Sr2FeMoO6 in C2/m; hybrid DFT (HSE06); calculated gap of one spin 3.75 eV
Rb4Np3O10 in I4/mmm; hybrid DFT (HSE06); calculated gap of one spin 3.52 eV